Simulation summary

1. NaLuS₂(101̄4) (R3̄m) covered by Ta₂AlC(0001) (P6₃/mmc): r²SCAN+rVV10 shortest distance across 2.56 Å, interface dipole 2.14 eV
2. Y₃CaS₄ in I4/mmm, #139: r2SCAN elastic constant (C11) 217 GPa, elastic constant (C12) 29.7 GPa, elastic constant (C13) 24.4 GPa, elastic constant (C33) 221 GPa, elastic constant (C44) 36.0 GPa, elastic constant (C66) 34.3 GPa
3. CdZn4O5 in R3m, +3% biaxial strain in the (0001) plane, other dimensions held: MACE-MPA-0 (machine-learned potential) lowest optical phonon at the zone centre (negative if imaginary) 44.62 cm⁻¹
4. NiZnF₆ in R3̄, #148, 600 K: r²SCAN+U frequency below which heat is carried (50%) 63 cm-1, frequency below which heat is carried (90%) 137 cm-1